Calculated properties

amorphous tungsten-yttrium (53 at.% W and 47 at.% Y) by r²SCAN (remark: a learned potential made the glass; the alloy has partly unmixed; not converged) -> absolute Seebeck coefficient at 300 K 2.5 μV K⁻¹